First-principles data

According to a learned potential, amorphous Si65Sc25Ta10 oxide has a mass per unit volume of 3.083 g cm⁻³, an atomic number density of 69.229 atoms/nm³ and an average cation coordination of 4.504. According to DFT-r2SCAN, MoRhNi₂ (P4/mmm, tetragonal) has a theoretical density of 10.49 g cm⁻³, a ⟨d_NN⟩ of 2.602 Å, an a of 3.680 Å, a c-axis lattice parameter of 3.698 Å and an average of the 12 shortest interatomic distances from the Mo site of 2.606 Å. At the DFT-r2SCAN level, La₂Pt₃CuZn₄ (P-4m2, tetragonal) shows a theoretical density of 10.4 g cm⁻³. According to DFT-r2SCAN, Ti₂NbWC₄ (I-4m2, tetragonal) has a theoretical density of 8.38 g cm⁻³, an energy above the convex hull of competing phases of 49 meV per atom, an atomization energy per atom of 7.46 eV per atom and a total DOS at the Fermi energy of 0.29 per eV per atom. At the r²SCAN+rVV10 level, ZrMoO5 (P21/c) shows a theoretical density of 5.20 g cm⁻³, an energy above the convex hull of competing phases of 52 meV per atom and an atomization energy per atom of 6.53 eV per atom. According to DFT-r2SCAN, Zr₃₅Ti₃₆MnAl₃₆ (R-3m, rhombohedral) has a theoretical density of 4.95 g cm⁻³, an energy above the convex hull of competing phases of 44 meV per atom, an atomization energy per atom of 4.99 eV per atom and a total DOS at the Fermi energy of 0.89 per eV per atom. At the DFT-PBEsol level, BaSr₄Mg₄ (I4/mmm, tetragonal) shows a theoretical density of 2.800 g cm⁻³, a ⟨d_NN⟩ of 3.431 Å, an a of 12.40 Å, a c-axis lattice parameter of 4.513 Å and an average of the 12 shortest interatomic distances from the Mg site of 3.786 Å. According to DFT-r2SCAN, Mn₂Fe₃Al₄ (P-3m1, trigonal) has a theoretical density of 5.44 g cm⁻³, an energy above the convex hull of competing phases of 49 meV per atom, an atomization energy per atom of 4.10 eV per atom and a total DOS at the Fermi energy of 0.50 per eV per atom. According to DFT-r2SCAN, MoO₂ (Pnma, orthorhombic) has a theoretical density of 6.57 g cm⁻³, an energy above the convex hull of competing phases of 6 meV per atom and an atomization energy per atom of 5.87 eV per atom. Measurements on MoO2 (P21/c) find a cohesive energy of 6.03 eV per atom (heats of formation). Measurements on MoO2 (monoclinic, P21/c) find a density of 6.44 g/cm³. At the r²SCAN+U level, RuV₂O₆ (P-1, triclinic) shows a theoretical density of 5.48 g cm⁻³, an energy above the convex hull of competing phases of 6 meV per atom and a total DOS at the Fermi energy of 0.16 per eV per atom. At the MS2 level, ScNbNi₆ (Pmm2, orthorhombic) shows a theoretical density of 8.33 g cm⁻³ and a total DOS at the Fermi energy of 0.51 per eV per atom. According to DFT-r2SCAN, ZrNb2Al4 (I4/mmm) has a theoretical density of 5.20 g cm⁻³, an energy above the convex hull of competing phases of 22 meV per atom, an atomization energy per atom of 5.17 eV per atom and a total DOS at the Fermi energy of 0.20 per eV per atom.